DFT results

| compound | space group | functional | spin polarization of the current (negative for minority spin) [%] | minimum plasma frequency over all directions [eV] | intraband plasma frequency maximised over crystal directions [eV] | ρ_0λ [10⁻¹⁶ Ω m²] | resistivity times electron mean free path along the axis where the product is smallest [10⁻¹⁶ Ω m²] | product of bulk resistivity and mean free path along the least favourable axis [10⁻¹⁶ Ω m²] |
|---|---|---|---|---|---|---|---|---|
| ScRh₂Sn₂ | P4/nmm | DFT-r2SCAN | 0.00 | 3.41 | 4.09 | 15.3 | 13.7 | 19.9 |